First-principles data

antifluorite dilithium selenide (Li2Se)
functional: DFT-PBE
lowest optical phonon at the zone centre (negative if imaginary): 271.7 cm⁻¹
mean linear thermal expansion coefficient at 300 K: 24.95 10⁻⁶/K
mean Grüneisen parameter at 300 K: 1.253
heat capacity at constant pressure at 300 K: 67.68 J/(mol K)
entropy at 298.15 K: 77.13 J/(mol K)
expt.: heat capacity = 71.47 J/(mol K) (298.15 K), standard entropy = 71.2 J/(mol K) (298 K)

LiCo(CO3)2 (P-31c)
functional: PBEsol, quasi-harmonic to first order, at constant pressure
heat capacity at constant pressure at 300 K by PBEsol: 152 J/(mol K)